Computed values

| Crystal | Space group | Theory | Remark | Result |
|---|---|---|---|---|
| cubic SrAcTi₂O₆ | Fm-3m, cubic | r2SCAN+U | - | magnetic moment 1.0 μB per formula unit |
| triclinic NdAlBi₂ | P-1, triclinic | r2SCAN+rVV10 | 4f moments left out | total spin moment 0.00 μB per formula unit |
| cubic Ni₃Pd | Fm-3m, cubic | r2SCAN | another spin order may be lower | total magnetic moment 2.37 μB/formula unit |
| RbSrLa(PO4)2 | P64 | PBEsol | - | magnetic moment 0.00 μB per formula unit |
| orthorhombic PtCrO₄ | Cmmm, orthorhombic | r2SCAN | - | net magnetic moment 2.00 μB per formula unit |
| rhombohedral AlFe₃O₆ | R3, rhombohedral | PBE | - | M_tot per f.u. 5.0 μ_B |
| orthorhombic MgZn₂Se₃ | Imm2, orthorhombic | HSE06 | - | magnetic moment 0.00 μB per formula unit |
| rhombohedral Zn₂SbV₃O₈ | R-3m, rhombohedral | rev-vdW-DF2 | not the ground state | total spin moment 5.95 μB/formula unit |
| cubic Cs₂PbVBr₆ | Fm-3m, cubic | r2SCAN+U+rVV10 | - | magnetic moment 0.00 μB per formula unit |
| Ti2Rh2Co2ZnAl | P4mm | r2SCAN | another spin order may be lower | magnetic moment 1.06 μB per formula unit |
| orthorhombic Ti₃W₂B₄ | Immm, orthorhombic | r2SCAN | - | total spin moment per formula unit 0.00 μB |
| KBi | P4/mmm | vdW-DF-cx | - | total spin moment per formula unit 0.00 μB |
| RuNi12Ga3 | P4/mmm | r2SCAN | another spin order may be lower | net magnetic moment 5.85 μB per formula unit |
| monoclinic Na₂MnSiO₄ | Pc, monoclinic | r2SCAN | - | magnetic moment per formula unit 0.00 μB |
| monoclinic MgMoF₈ | P2/c, monoclinic | HSE06+D3 | - | magnetic moment 0.00 μB/formula unit |
| tetragonal SrAu₂Ga₂ | P4/nmm, tetragonal | r2SCAN | - | total magnetic moment per formula unit 0.00 μB |
| ErScO2 | R-3m | r2SCAN | another spin order may be lower | magnetic moment per formula unit 2.76 μB |
| monoclinic Zr₂TiVTe₈ | C2/m, monoclinic | r2SCAN+D3(BJ) | another spin order may be lower | total magnetic moment 1.50 μB per formula unit |
| tetragonal Fe₆CoMn₂Ni₃ | P4mm, tetragonal | r2SCAN | another spin order may be lower | total magnetic moment 25.46 μB per formula unit |
| SrAu3Ge | P4/nmm | r2SCAN | - | total spin moment 0.00 μB per formula unit |
| MnIr3 | Pm-3m | r2SCAN | - | total magnetic moment per formula unit 0.00 μB |
| hexagonal HfCoNi₂ | P6₃/mmc, hexagonal | r2SCAN | the magnetic order is undecided | total magnetic moment 0.8 μB per formula unit |
| orthorhombic IrNi₅ | Cmmm, orthorhombic | HSE06 | doubtful: the cell isn't fully relaxed | magnetic moment per formula unit 5.43 μB |
| RbNa2BP2 | I4/mmm | r2SCAN+rVV10 | - | total spin moment 0.00 μB per formula unit |